DFT results

Crystal, Space group, Case, Theory, Result
alpha-quartz-type gallium(III) arsenate, -, gap: G0W0, the Bethe-Salpeter equation (on r2SCAN's bands), BSE binding energy of the lowest singlet exciton 0.800 eV; energy of the first bright exciton relative to the lowest singlet exciton 420 meV; energy spacing from the lowest singlet exciton (S_1) to the first nondark one 0.000 meV; first bright exciton's total oscillator strength 1.14 per nm³; first bright exciton's oscillator strength in its most strongly absorbed polarisation 3.4 per nm³; singlet–triplet exchange splitting of the lowest exciton 331.0 meV
disodium peroxide, P6_3/mmc, -, the Bethe-Salpeter equation (on r2SCAN's bands), BSE binding energy of the lowest singlet exciton 2.405 eV; energy of the first bright exciton relative to the lowest singlet exciton 0.000 meV; first bright exciton's total oscillator strength 0.17 per nm³; singlet–triplet exchange splitting of the lowest exciton 1077.6 meV
Hg2SiSBr3, P-1, -, the Bethe-Salpeter equation (on r2SCAN's bands), BSE binding energy of the lowest singlet exciton 0.330 eV; energy of the first bright exciton relative to the lowest singlet exciton 0.000 meV; energy spacing from the lowest singlet exciton (S_1) to the first nondark one 0.000 meV; singlet–triplet exchange splitting of the lowest exciton 647.4 meV
Cs2H(SH), I4/m, -, the Bethe-Salpeter equation (on r2SCAN's bands), BSE binding energy of the lowest singlet exciton 0.479 eV; energy spacing from the lowest singlet exciton (S_1) to the first nondark one 0.000 meV
caesium tetrachlorogallate, I4_1/a, gap: G0W0, the Bethe-Salpeter equation (on r2SCAN's bands), BSE binding energy of the lowest singlet exciton 1.869 eV; energy of the first bright exciton relative to the lowest singlet exciton 396 meV; energy spacing from the lowest singlet exciton (S_1) to the first nondark one 21 meV; first bright exciton's total oscillator strength 1.71 per nm³; first bright exciton's oscillator strength in its most strongly absorbed polarisation 2.6 per nm³; singlet–triplet exchange splitting of the lowest exciton 360.2 meV
vacancy-ordered double perovskite cesium hexachlorotellurate(IV), Fm-3m, gap: HSE06, the Bethe-Salpeter equation (on r2SCAN's bands), BSE binding energy of the lowest singlet exciton 0.845 eV; energy of the first bright exciton relative to the lowest singlet exciton 0.000 meV; first bright exciton's total oscillator strength 1.40 per nm³; first bright exciton's oscillator strength in its most strongly absorbed polarisation 1.4 per nm³; singlet–triplet exchange splitting of the lowest exciton 1052.9 meV